Calculated properties

Co<sub>4</sub>Se<sub>7</sub>S (space group R3) was studied in SevenNet-0 (machine-learned potential), where its incompressibility equals 111 GPa. Within r²SCAN, NiPdSi (space group P-62m) (remark: doubtful: the cell and its end members may not have kept one structure) is found to have a mixing enthalpy with respect to P-62m Pd<sub>2</sub>Si and P-62m Ni<sub>2</sub>Si of 124.2 meV per atom. Within r²SCAN, CaLaIn4 (space group F-43m) is found to have a heat of formation of -0.53 eV/atom. InAlO<sub>2</sub> (space group I4mm) was studied in r²SCAN, where its highest phonon frequency at q = 0 for the cell used in the calculation equals 713.8 cm⁻¹ and its mixing enthalpy with respect to I4/mmm InO and I4/mmm AlO equals -37.52 meV per atom. Within r²SCAN+rVV10, anti-ThCr2Si2-type La<sub>2</sub>BiO<sub>2</sub>(103) on a rhombohedral CaGa<sub>2</sub>As<sub>2</sub>(10-14) substrate (remark: this method failed a lab check: work of separation) is found to have an ideal work of separation of 1.33 J/m². Within HSE, Au<sub>4</sub>PdSr (space group P-6m2) is found to have a computed band gap E<sub>g</sub> of 0.00 eV. Within GGA-PBEsol, Au<sub>2</sub>ScSb (space group P4/mmm) (remark: doubtful) is found to have an average nearest-neighbour interatomic distance of 2.934 angstrom. Within r²SCAN, Cu<sub>2</sub>SrBaGe<sub>2</sub> (space group P-3m1) (remark: metallic, and in good metals electrons carry most of the heat) is found to have a B/G of 2.22, a longitudinal sound velocity of 3.95 km/s, a shear-wave speed c<sub>s</sub> of 2.09 km/s, an average elastic wave velocity v<sub>m</sub> of 2.34 km/s, a θ<sub>Debye</sub> of 240 K and a κ<sub>ph</sub>,min of 0.53 W/(m K). Within r²SCAN, Sn<sub>2</sub>AlZr<sub>5</sub> (space group I4/mcm) is found to have a saturation magnetization of 0.030 T and an electron spin polarisation at ε<sub>F</sub> of -26 %. Within GGA-PBEsol, Ti<sub>5</sub>As<sub>3</sub> (space group Pnma) is found to have a TCR at 300 K of 0.37 % per K, a specific electrical resistance at 77 K of 41 μΩ·cm, a ρ<sub>wire</sub> (8 nm, 300 K, best of three axes) of 310 μΩ·cm, a current-weighted average electron MFP ⟨ℓ⟩ at 300 K of 1.2 nm, a Drude lifetime τ<sub>D</sub> at T = 300 K of 6.7 fs and an electronic heat conductivity λ<sub>e</sub> at 300 K by the Wiedemann–Franz–Lorenz law of 2.6 W/(m K). CrTl<sub>2</sub>F<sub>6</sub> (space group P-3m1) was studied in r²SCAN, where its lowest optical-branch frequency at the BZ center (negative for an imaginary mode) equals 40.16 cm⁻¹. Within r²SCAN+rVV10, the (100) Ga<sub>2</sub>Se<sub>2</sub>S surface (space group Imm2) is found to have a specific surface energy of 0.54 J/m². TiKCsSeS<sub>2</sub> (space group C2/m) was studied in r²SCAN+rVV10, where its heat of formation equals -1.56 eV/atom. C<sub>8</sub>H<sub>7</sub>N<sub>5</sub>O<sub>2</sub> (space group P-1) was studied in r²SCAN+rVV10, where its band-gap shift per unit pressure equals -133 meV/GPa, its computed change in band gap per unit volumetric strain equals 1.51 eV, its computed V(∂E<sub>g</sub>^dir/∂V) equals 1.35 eV and its bulk modulus (K) equals 11.3 GPa. CsCl-type LaAg (space group Pm-3m) was studied in r²SCAN, where its electronic DOS in a window of about ±0.2 eV centered on the Fermi energy equals 0.853 states/eV per atom, its mean Fermi velocity ⟨v<sub>F</sub>⟩ equals 5.304 10⁵ m/s, its direction-averaged Drude plasma frequency equals 5.060 eV and its orientation-averaged ρλ product equals 12.29 10⁻¹⁶ Ω m². ZnZr<sub>2</sub>Sc (space group Cm) was studied in r²SCAN, where its L* value equals 80, its CIELAB a* equals 0.00, its CIE b* equals 1 and its CIELAB chroma equals 1. A S vacancy (V<sub>S</sub>) in ZnCu<sub>2</sub>SiTe<sub>2</sub>S<sub>2</sub> (space group C2) was studied in r²SCAN with HSE06 band edges, where its (0/−) level relative to the valence band maximum equals 1.10 eV, its (0/−) level's depth below the conduction band minimum equals 0.68 eV, its (−/2−) level relative to the valence band maximum equals 1.50 eV and its (−/2−) level's depth below the conduction band minimum equals 0.28 eV. Fe2P-type Pt2Ge (space group P-62m) was studied in r²SCAN (remark: has imaginary modes; without LO-TO splitting), where its highest-frequency Γ mode without LO–TO splitting equals 253 cm⁻¹. the (010) Ag<sub>2</sub>GeS<sub>2</sub>Te surface (space group Imm2) (film 5.9 angstroms in thickness) was studied in HISS, where its surface electron affinity equals 4.23 eV. Within r²SCAN+rVV10, N<sub>3</sub>S<sub>4</sub>O<sub>2</sub>F (space group P2<sub>1</sub>/c) is found to have an energy above the hull (EAH) of 308 meV per atom, a cohesive energy of 3.61 eV/atom and a density ρ of 2.35 g/cc. PtBr<sub>3</sub> (platinum tribromide) (space group R-3) was studied in r²SCAN+rVV10, where its band-gap shift per unit pressure equals -16.4 meV/GPa, its computed change in band gap per unit volumetric strain equals 0.39 eV, its computed V(∂E<sub>g</sub>^dir/∂V) equals -0.07 eV and its bulk modulus (K) equals 23.6 GPa. Within r²SCAN, Al<sub>3</sub>Ca<sub>4</sub>Ge (space group Pmm2) is found to have an average Bader charge of Ca of 1.34 e, an average Bader charge of Al of -1.03 e and an average Bader charge of Ge of -2.28 e. Ga<sub>3</sub>In<sub>3</sub>P<sub>5</sub>As (space group P3m1) (uniaxial strain ∥ [1-100]: -1%) was studied in r²SCAN, where its strain-induced change in total energy equals 0.808 meV per atom and its σ (uniaxial, tension positive) equals -1.079 GPa. The (001) surface of LaIr2Ge2 (space group P4/nmm) (ending in Ge over 2 Ir) was studied in r²SCAN, where its electron work function equals 5.01 eV.